{"formula": "LaSbO4", "sg": "P2_1/c, monoclinic", "case": "hole carriers", "xc": "r2SCAN + SOC", "Seebeck coefficient at 600 K (doping 1e+18 per cm³) [μV/K]": 761, "Seebeck coefficient at 600 K (doping 1e+19 per cm³) [μV/K]": 562, "Seebeck coefficient at 600 K (doping 1e+20 per cm³) [μV/K]": 367, "Seebeck coefficient at 600 K (doping 1e+21 per cm³) [μV/K]": 189}
{"formula": "CaLa2Pd4Ga2", "sg": "C2/m, monoclinic", "xc": "r²SCAN", "plasma frequency [eV]": 3.45, "rms Fermi velocity [×10⁵ m/s]": 4.02, "resistivity times mean free path [×10⁻¹⁶ Ω m²]": 18.2, "lowest plasma frequency [eV]": 2.60, "highest plasma frequency [eV]": 4.39, "resistivity times mean free path along best axis [×10⁻¹⁶ Ω m²]": 12.4}
{"formula": "Lu5Pb3", "sg": "P6_3/mcm, hexagonal", "xc": "r²SCAN", "unscreened plasma energy of free electrons [eV]": 1.87, "least unscreened plasma energy over polarisations [eV]": 1.76, "lowest plasmon [eV]": 13.21, "sunlight absorbed by an opaque piece [%]": 50, "daylight through a 10 nm film [%]": 19, "width of hyperbolic range [eV]": 0.00}
{"formula": "FeGaCl6", "sg": "Cm, monoclinic", "xc": "r2SCAN+U+rVV10", "field gradient Vzz (Fe) [×10²¹ V/m²]": 9.90, "field gradient's asymmetry (Fe)": 0.93, "field gradient Vzz (Ga) [×10²¹ V/m²]": -9.92, "field gradient's asymmetry (Ga)": 0.84, "quadrupole coupling size (Ga) [MHz]": 41.0, "highest NQR line (Ga) [MHz]": 22.8}
{"formula": "Ra2HgSn", "sg": "Fm-3m, cubic", "case": "temperature: 600, bands: hse06, carriers: holes, doping: 19", "xc": "strained cells' levels (r2SCAN, without spin-orbit coupling)", "holes' deformation potential [eV]": 1.0}
{"formula": "β-Ga2O3", "case": "diffusion of interstitial nitrogen, 1+ charge state, unpaired electrons: 2", "xc": "HSE", "remark": "If the spin changes on the way, to 0 unpaired electrons, the barrier in r2SCAN could be as low as 1.16 eV, or lower if opposite spins part; If the spin changes on the way, to 0 unpaired electrons, the barrier in HSE06 could be as low as 1.17 eV, or lower if opposite spins part; In r2SCAN, in the smaller cell, this record's own spin lies at only 1.11 eV at the highest saddle of the path with 0 unpaired electrons; this method missed its lab check", "migration barrier (along [0 1 0]) [eV]": 2.11}
{"formula": "Ba3SbBO3", "sg": "P6_3/mmc, hexagonal", "xc": "AMSET without the carriers' screening of phonons (r2SCAN's bands fitted to HSE06's, with spin-orbit coupling)", "mobility of holes at 900 K by AMSET [cm²/(V s)]": 1, "peak power factor with holes at 900 K by AMSET [μW/(cm K²)]": 3.0, "Seebeck coefficient with 10¹⁹ holes per cm³ at 900 K by AMSET [μV/K]": 522, "peak figure of merit with holes at 900 K for an assumed lattice": 0.25, "mobility of holes at 900 K by AMSET along the second-best axis [cm²/(V s)]": 0.0, "rate at which polar phonons scatter holes in the pure crystal at 900 K [per ps]": 900.4}
{"formula": "Ta5Ge3", "sg": "I4/mcm, tetragonal", "xc": "r²SCAN", "volume [Å³/atom]": 16.5}
{"formula": "K2NbRuO6", "sg": "Fm-3m, cubic", "case": "V_{O}[0] defect, supercell of 30 atoms", "xc": "rMS-RPBEl", "density of states within about 0.4 eV of the Fermi level [states/eV per atom]": 0.451}
{"formula": "1L WSi2N4 in contact with ZrSiS", "xc": "r2SCAN+rVV10 with HSE06 band edges", "remark": "this method failed a lab check: a barrier's change between two contacts, against spectra", "electron barrier [eV]": 1.894, "hole barrier [eV]": 0.80}
{"formula": "MnIn2TeO8", "sg": "Cmmm", "xc": "r2SCAN+U", "mean spins with what they induce (Mn) [μB]": 3}
{"formula": "FeIr4Zn2Ge", "sg": "P4/mmm, tetragonal", "xc": "r²SCAN", "site moments (Fe) [μB]": 3.46, "site moments (Ir) [μB]": 0.28}